Calculated properties

## La₂Ni₄Ga₅ in Fmmm
r²SCAN results
remark: metallic, and in good metals electrons carry most of the heat
bulk/shear modulus ratio: 2.10
longitudinal speed of sound: 4.78 km s⁻¹
shear wave velocity: 2.58 km s⁻¹
mean sound speed: 2.88 km s⁻¹
Debye temperature: 333 K
lower limit of lattice thermal conductivity: 0.83 W/mK

## Rb₄Ag₃Cl₁₀ in I4/mmm
r2SCAN+rVV10 results
remark: metallic, and in good metals electrons carry most of the heat
bulk/shear modulus ratio: 2.84
longitudinal speed of sound: 3.65 km s⁻¹
shear wave velocity: 1.79 km s⁻¹
mean sound speed: 2.01 km s⁻¹
Debye temperature: 199 K
lower limit of lattice thermal conductivity: 0.45 W/mK

## CsVI₃ in P6₃/mmc
r2SCAN+U+rVV10 results
bulk/shear modulus ratio: 2.53
longitudinal speed of sound: 2.27 km s⁻¹
shear wave velocity: 1.16 km s⁻¹
mean sound speed: 1.29 km s⁻¹
Debye temperature: 114 K
lower limit of lattice thermal conductivity: 0.22 W/mK

## MgFe2O4 in Imma
r2SCAN+U results
bulk/shear modulus ratio: 2.21
longitudinal speed of sound: 8.08 km s⁻¹
shear wave velocity: 4.30 km s⁻¹
mean sound speed: 4.80 km s⁻¹
Debye temperature: 653 K
lower limit of lattice thermal conductivity: 1.9 W/mK

## CaNi₂Ga₃ in Cmcm
r²SCAN results
remark: metallic, and in good metals electrons carry most of the heat
bulk/shear modulus ratio: 2.11
longitudinal speed of sound: 5.00 km s⁻¹
shear wave velocity: 2.69 km s⁻¹
mean sound speed: 3.01 km s⁻¹
Debye temperature: 354 K
lower limit of lattice thermal conductivity: 0.90 W/mK

## La4Cu2Ag5 in P2/m
r²SCAN results
remark: metallic, and in good metals electrons carry most of the heat
bulk/shear modulus ratio: 4.46
longitudinal speed of sound: 3.19 km s⁻¹
shear wave velocity: 1.33 km s⁻¹
mean sound speed: 1.50 km s⁻¹
Debye temperature: 153 K
lower limit of lattice thermal conductivity: 0.38 W/mK

## Sc3IrIn3Sn2 in P-62m
r²SCAN results
remark: metallic, and in good metals electrons carry most of the heat
bulk/shear modulus ratio: 1.85
longitudinal speed of sound: 4.31 km s⁻¹
shear wave velocity: 2.41 km s⁻¹
mean sound speed: 2.69 km s⁻¹
Debye temperature: 285 K
lower limit of lattice thermal conductivity: 0.65 W/mK

## AuSc₃O₆ in P1̄
r²SCAN results
bulk/shear modulus ratio: 2.24
longitudinal speed of sound: 6.82 km s⁻¹
shear wave velocity: 3.60 km s⁻¹
mean sound speed: 4.03 km s⁻¹
Debye temperature: 532 K
lower limit of lattice thermal conductivity: 1.5 W/mK

## ScNi2Pd in P4/mmm
r²SCAN results
remark: metallic, and in good metals electrons carry most of the heat
bulk/shear modulus ratio: 2.12
longitudinal speed of sound: 5.63 km s⁻¹
shear wave velocity: 3.03 km s⁻¹
mean sound speed: 3.39 km s⁻¹
Debye temperature: 423 K
lower limit of lattice thermal conductivity: 1.1 W/mK

## LaNiAuAl5 in Imm2
r²SCAN results
remark: metallic, and in good metals electrons carry most of the heat
bulk/shear modulus ratio: 1.66
longitudinal speed of sound: 5.52 km s⁻¹
shear wave velocity: 3.19 km s⁻¹
mean sound speed: 3.54 km s⁻¹
Debye temperature: 401 K
lower limit of lattice thermal conductivity: 0.96 W/mK

## M-TbTaO₄
r²SCAN results
bulk/shear modulus ratio: 2.14
longitudinal speed of sound: 5.46 km s⁻¹
shear wave velocity: 2.93 km s⁻¹
mean sound speed: 3.27 km s⁻¹
Debye temperature: 421 K
lower limit of lattice thermal conductivity: 1.2 W/mK

## MgNi₂O₃ in P3̄m1
r2SCAN+U results
bulk/shear modulus ratio: 1.68
longitudinal speed of sound: 7.85 km s⁻¹
shear wave velocity: 4.52 km s⁻¹
mean sound speed: 5.02 km s⁻¹
Debye temperature: 714 K
lower limit of lattice thermal conductivity: 2.1 W/mK

## cubic BaBiO3 in Fm-3m
r²SCAN results
bulk/shear modulus ratio: 2.00
longitudinal speed of sound: 5.08 km s⁻¹
shear wave velocity: 2.78 km s⁻¹
mean sound speed: 3.10 km s⁻¹
Debye temperature: 362 K
lower limit of lattice thermal conductivity: 0.91 W/mK

## Ti₃Fe in Immm
r²SCAN results
remark: metallic, and in good metals electrons carry most of the heat
bulk/shear modulus ratio: 1.82
longitudinal speed of sound: 6.17 km s⁻¹
shear wave velocity: 3.47 km s⁻¹
mean sound speed: 3.86 km s⁻¹
Debye temperature: 465 K
lower limit of lattice thermal conductivity: 1.2 W/mK

## C10H13NO6 in P1
r2SCAN+rVV10 results
bulk/shear modulus ratio: 2.29
longitudinal speed of sound: 4.14 km s⁻¹
shear wave velocity: 2.17 km s⁻¹
mean sound speed: 2.43 km s⁻¹
Debye temperature: 353 K
lower limit of lattice thermal conductivity: 1.1 W/mK

## HfNbTe₄ in P3̄m1
r2SCAN+rVV10 results
remark: metallic, and in good metals electrons carry most of the heat
bulk/shear modulus ratio: 1.30
longitudinal speed of sound: 2.84 km s⁻¹
shear wave velocity: 1.75 km s⁻¹
mean sound speed: 1.93 km s⁻¹
Debye temperature: 187 K
lower limit of lattice thermal conductivity: 0.37 W/mK

## Ca₃Pt₇Ga₂ in R3̄m
r²SCAN results
remark: metallic, and in good metals electrons carry most of the heat
bulk/shear modulus ratio: 2.31
longitudinal speed of sound: 4.29 km s⁻¹
shear wave velocity: 2.25 km s⁻¹
mean sound speed: 2.51 km s⁻¹
Debye temperature: 284 K
lower limit of lattice thermal conductivity: 0.70 W/mK

## YPt₂GeSi in P4/nmm
r²SCAN results
remark: metallic, and in good metals electrons carry most of the heat
bulk/shear modulus ratio: 4.66
longitudinal speed of sound: 4.27 km s⁻¹
shear wave velocity: 1.74 km s⁻¹
mean sound speed: 1.97 km s⁻¹
Debye temperature: 225 K
lower limit of lattice thermal conductivity: 0.63 W/mK

## K₂ZnSiTe₄ in I4̄2m
r2SCAN+rVV10 results
bulk/shear modulus ratio: 1.58
longitudinal speed of sound: 3.09 km s⁻¹
shear wave velocity: 1.81 km s⁻¹
mean sound speed: 2.00 km s⁻¹
Debye temperature: 190 K
lower limit of lattice thermal conductivity: 0.38 W/mK

## Ca₈Mg₂Cu in C2/m
r²SCAN results
remark: metallic, and in good metals electrons carry most of the heat
bulk/shear modulus ratio: 2.41
longitudinal speed of sound: 4.27 km s⁻¹
shear wave velocity: 2.21 km s⁻¹
mean sound speed: 2.47 km s⁻¹
Debye temperature: 225 K
lower limit of lattice thermal conductivity: 0.45 W/mK

## hexagonal BiPO₄ in P3₁21
r²SCAN results
bulk/shear modulus ratio: 1.53
longitudinal speed of sound: 4.68 km s⁻¹
shear wave velocity: 2.77 km s⁻¹
mean sound speed: 3.07 km s⁻¹
Debye temperature: 368 K
lower limit of lattice thermal conductivity: 0.92 W/mK

## Li₈NbO₆ in P1̄
r²SCAN results
bulk/shear modulus ratio: 1.57
longitudinal speed of sound: 7.88 km s⁻¹
shear wave velocity: 4.63 km s⁻¹
mean sound speed: 5.13 km s⁻¹
Debye temperature: 744 K
lower limit of lattice thermal conductivity: 2.3 W/mK

## C₄H₁₂Cl₄FeP in P6₃mc
r2SCAN+rVV10 results
bulk/shear modulus ratio: 1.75
longitudinal speed of sound: 3.03 km s⁻¹
shear wave velocity: 1.73 km s⁻¹
mean sound speed: 1.92 km s⁻¹
Debye temperature: 241 K
lower limit of lattice thermal conductivity: 0.64 W/mK

## K₂Be₃SiAs₄ in C222
r²SCAN results
bulk/shear modulus ratio: 1.70
longitudinal speed of sound: 4.57 km s⁻¹
shear wave velocity: 2.62 km s⁻¹
mean sound speed: 2.91 km s⁻¹
Debye temperature: 318 K
lower limit of lattice thermal conductivity: 0.73 W/mK

## C18H30CoN8O10 in P-1
r2SCAN+rVV10 results
bulk/shear modulus ratio: 2.66
longitudinal speed of sound: 4.17 km s⁻¹
shear wave velocity: 2.09 km s⁻¹
mean sound speed: 2.34 km s⁻¹
Debye temperature: 340 K
lower limit of lattice thermal conductivity: 1.1 W/mK

## Hf₂CuP in P2₁/m
r²SCAN results
remark: metallic, and in good metals electrons carry most of the heat
bulk/shear modulus ratio: 1.63
longitudinal speed of sound: 5.14 km s⁻¹
shear wave velocity: 2.99 km s⁻¹
mean sound speed: 3.31 km s⁻¹
Debye temperature: 388 K
lower limit of lattice thermal conductivity: 0.96 W/mK

## RbCaBr₃ in Pnma
r2SCAN+rVV10 results
bulk/shear modulus ratio: 2.23
longitudinal speed of sound: 3.19 km s⁻¹
shear wave velocity: 1.69 km s⁻¹
mean sound speed: 1.89 km s⁻¹
Debye temperature: 173 K
lower limit of lattice thermal conductivity: 0.35 W/mK

## HfVGa in I4/mmm
r²SCAN results
remark: metallic, and in good metals electrons carry most of the heat
bulk/shear modulus ratio: 1.76
longitudinal speed of sound: 4.88 km s⁻¹
shear wave velocity: 2.78 km s⁻¹
mean sound speed: 3.08 km s⁻¹
Debye temperature: 357 K
lower limit of lattice thermal conductivity: 0.88 W/mK

## LiNd₂HO₃ in Immm
r²SCAN results
bulk/shear modulus ratio: 1.54
longitudinal speed of sound: 6.23 km s⁻¹
shear wave velocity: 3.68 km s⁻¹
mean sound speed: 4.07 km s⁻¹
Debye temperature: 535 K
lower limit of lattice thermal conductivity: 1.5 W/mK

## LiMgPO₄ in Pnma
r²SCAN results
bulk/shear modulus ratio: 1.48
longitudinal speed of sound: 7.85 km s⁻¹
shear wave velocity: 4.68 km s⁻¹
mean sound speed: 5.18 km s⁻¹
Debye temperature: 717 K
lower limit of lattice thermal conductivity: 2.1 W/mK

## Tm2MgGe2 in P4/mbm
r²SCAN results
remark: metallic, and in good metals electrons carry most of the heat
bulk/shear modulus ratio: 1.27
longitudinal speed of sound: 4.63 km s⁻¹
shear wave velocity: 2.87 km s⁻¹
mean sound speed: 3.17 km s⁻¹
Debye temperature: 340 K
lower limit of lattice thermal conductivity: 0.75 W/mK

## Ba8Pt3As in R-3m
r2SCAN+rVV10 results
bulk/shear modulus ratio: 2.60
longitudinal speed of sound: 2.12 km s⁻¹
shear wave velocity: 1.07 km s⁻¹
mean sound speed: 1.20 km s⁻¹
Debye temperature: 99 K
lower limit of lattice thermal conductivity: 0.18 W/mK